PBEsol predicts that Ge3Sn8C (P3m1, No. 156) has a conventional cell volume (12 atoms) of 341.6 Å³.
PBEsol gives Al2In2NPAs2 (Amm2, No. 38) a conventional cell volume of 678.7 Å³ and a number of formula units Z of 4.
r2SCAN predicts that Co32IrB31 (Cm, No. 8) has a conventional cell volume of 1002 Å³ and a number of atoms in the cell of 128.
r2SCAN gives Cs3BiF6 (Fm-3m, No. 225) a conventional cell volume of 1028 Å³ and a number of formula units Z of 4.
PET-OMat-S (machine-learned potential) predicts that WFeZn2 (P4/mmm) has a conventional cell volume (4 atoms) of 56.29 Å³.
EAM (force field) gives Co11Pd3 (P3m1, No. 156) a conventional cell volume of 169.0 Å³ and a number of atoms in the cell of 14.
r2SCAN predicts that ScW2Ge (I41/amd, No. 141) has a conventional cell volume of 553.6 Å³ and a number of atoms in the cell of 32.
r2SCAN predicts that Cu2NiO3 (I4/mmm, No. 139) has a conventional cell volume (12 atoms) of 114.2 Å³.